Calculated properties

Within PBEsol, SbInS$_{3}$ (R3c) is found to have a lowest zone-center optical phonon frequency (negative if imaginary) of 51.31 cm-1, a mean electronic dielectric constant ε$_{∞}$ of 11.75 and a direction-averaged n(0) of 3.428. Sr$_{2}$MnSi$_{2}$O$_{7}$ (P$\bar{4}$2$_{1}$m) was studied in r2SCAN+U and HSE06, where its high-frequency dielectric constant equals 2.75, its ionic contribution to the dielectric constant equals 6.06, its refractive index (RI) equals 1.66, its birefringence δ equals 0.019, its sub-bandgap reflectance equals 0.061 and its electronic dipole polarizability equals 15.0 Å³ per formula unit. FeTh2S5 (C2/c) was studied in r2SCAN, where its energy separation to the next valence band of the same spin equals 0.30 eV. Within r2SCAN, ZrCrAs (P-62m) is found to have a shear modulus of 69 GPa and an elastic modulus (E) of 173 GPa. The (102) surface of ScNiGa5 (P4/mmm) (no spin) was studied in r2SCAN, where its surface energy per unit area equals 1.1 J/m². amorphous Y0.9Si0.1O1.55 on 4H-SiC was studied in r2SCAN (remark: a learned potential made the glass), where its dielectric layer mass density equals 4.81 g/cc and its ε$_{inf}$ (insulator) equals 3.65. Within r2SCAN+rVV10, GaPSe2S2 (C2) is found to have a bandgap pressure coefficient α$_{P}$ of -137 meV/GPa, a computed hydrostatic deformation potential of the gap (dE_g/dlnV) of 3.60 eV, a computed change in the smallest direct energy gap per unit volumetric strain of 0.99 eV and a hydrostatic bulk modulus of 26.2 GPa. Within r2SCAN, Nb2N3 (Pnma) is found to have a C$_{44}$ of 186 GPa, a C$_{55}$ of 82.6 GPa and a C$_{66}$ of 171 GPa. CaBi2Al2O7 (R32) was studied in r2SCAN, where its computed minimum direct band gap with spin-orbit coupling equals 3.67 eV. In$_{2}$S$_{3}$ (Cmc2$_{1}$) (at T = 600 K) was studied in r2SCAN+rVV10, where its Λ$_{median}$ of heat-carrying phonons equals 25 nm, its median group speed of heat-conducting phonon modes equals 1.9 km s⁻¹ and its median lifetime of heat-carrying phonons equals 9.0 ps. AuV$_{2}$O$_{6}$ (Ibam) was studied in r2SCAN+U, where its average partial charge on gold by Bader partitioning equals 1.04 e, its average partial charge on vanadium by Bader partitioning equals 2.29 e and its average partial charge on oxygen by Bader partitioning equals -0.94 e. Bi6VO8(PO4)2 (C2) was studied in r2SCAN+U, where its per-atom electron population of the occupied P(3p) states equals 1.1, its normalized first moment of the occupied P 3p projected density of states about the VBM equals -5.77 eV, its per-atom electron population of the occupied O(2p) states equals 5.0 and its normalized first moment of the occupied O 2p projected density of states about the VBM equals -3.30 eV. Within HISS+SOC, ScAgS2 (R-3m) is found to have a computed min. direct gap of 3.408 eV. Nb4InSiC2 (#187) was studied in MACE-MPA-0 (machine-learned potential), where its formation energy per atom equals -0.5 eV/atom. Within r2SCAN, VPt$_{9}$Sn$_{2}$ (P4/mmm) is found to have a formation energy per atom of -0.4 eV/atom. Within r2SCAN, LiCuIn2S4 (I-4) is found to have an E$_{hull}$ of 4 meV/atom, an energy of cohesion of 3.64 eV/atom and a crystallographic density D$_{x}$ of 4.06 g/cc. ZrFeCoAl (F-43m) was studied in r2SCAN, where its E$_{hull}$ equals 99 meV/atom, its energy of cohesion equals 4.99 eV/atom and its crystallographic density D$_{x}$ equals 6.82 g/cc. Zr$_{6}$RuO (P$\bar{1}$) was studied in r2SCAN, where its C$_{24}$ equals 14.9 GPa, its C$_{25}$ equals -8.4 GPa, its C$_{26}$ equals 2.6 GPa, its C$_{34}$ equals 0.3 GPa, its C$_{35}$ equals -12.0 GPa and its C$_{36}$ equals -1.1 GPa. A random alloy of Sc0.5Hf0.5CoGe (Pnma) was studied in r2SCAN, where its average volume per atom equals 15 Å³/atom. NpB2 (P6/mmm) was studied in r2SCAN, where its per-atom electron population of the occupied Np(6d) states equals 2.5, its barycentre of the filled part of the Np 6d band referenced to the Fermi energy equals -3.36 eV, its per-atom electron population of the occupied Np(5f) states equals 3.9, its barycentre of the filled part of the Np 5f band referenced to the Fermi energy equals -1.02 eV, its per-atom electron population of the occupied B(2p) states equals 2.2 and its barycentre of the filled part of the B 2p band referenced to the Fermi energy equals -3.48 eV. Within RPBE, Ti$_{2}$TaC$_{3}$(130) surface (Immm) (remark: on (130), O next to Ta, H to C) is found to have a final-state energy E$_{FS}$ for H$_{2}$O dissociation (adjacent fragments, RPBE) of -0.36 eV. IrRh$_{3}$P$_{4}$S$_{4}$ (R3) was studied in WC (remark: doubtful: it includes the strain energy of another functional's geometry), where its formation energy per atom equals -0.8 eV/atom. Within r2SCAN+rVV10, Ga$_{2}$TeS$_{2}$ (Cc) (at T = 600 K) is found to have a cubic-to-harmonic force ratio in percent at classical thermal displacements of 25, a % of heat-carrying phonon scattering from 4ph processes of 25 and a 100 × κ$_{C}$/(κ$_{P}$ + κ$_{C}$) of 7. YCuOSe(100) surface (P4/nmm) (9.6 Å thick film) was studied in HSE06, where its mean nearest-neighbour distance equals 2.283 Å, its slab thickness between the outermost nuclei equals 7.935 Å and its min. internuclear distance equals 2.086 Å. Within r2SCAN+U+rVV10, TlVF$_{2}$ (R$\bar{3}$m) is found to have an ε′(633 nm) of -5.4 and an ε$_{2}$ at 633 nm of 3.6. Within r2SCAN+rVV10, C$_{16}$H$_{18}$O$_{6}$ (P$\bar{1}$) is found to have a C$_{11}$ of 16.6 GPa, a C$_{12}$ of 8.5 GPa, a C$_{13}$ of 15.5 GPa, a C$_{22}$ of 23.8 GPa, a C$_{23}$ of 11.0 GPa and a C$_{33}$ of 22.2 GPa. Within r2SCAN+rVV10, K$_{4}$AmP$_{2}$S$_{8}$ (Ibam) is found to have an average volume per atom of 25 Å³/atom. Within HSEsol, of the electrons alone, at long wavelengths, CdAuO2 (P-1) is found to have a birefringence δ of 0.286 and a refractive index (RI) of 2.382. Within r2SCAN and PBEsol+U, Zn$_{3}$MnSe$_{4}$ (I$\bar{4}$2m) is found to have a high-frequency dielectric constant of 7.05, an ionic contribution to the dielectric constant of 2.99, a refractive index (RI) of 2.66, a birefringence δ of 0.005, a sub-bandgap reflectance of 0.205 and an electronic dipole polarizability of 29.8 Å³ per formula unit. Within PET-OMat-S (machine-learned potential), copper scandium aluminum selenide (Cu2ScAlSe4) (#121) is found to have a formation energy per atom of -0.8 eV/atom. NaLi$_{4}$F$_{6}$ (Cmcm) was studied in r2SCAN, where its average partial charge on sodium by Bader partitioning equals 0.90 e, its average partial charge on lithium by Bader partitioning equals 0.91 e and its average partial charge on fluorine by Bader partitioning equals -0.76 e. Ba$_{3}$Al$_{2}$P$_{4}$ (Pnma) was studied in r2SCAN+rVV10, where its principal EFG component V$_{zz}$ at the Al site equals -0.85 ×10²¹ V/m², its quadrupole asymmetry parameter for aluminum equals 0.66, its magnitude of the Al quadrupole coupling constant equals 3.01 MHz and its highest NQR transition frequency for Al equals 0.842 MHz.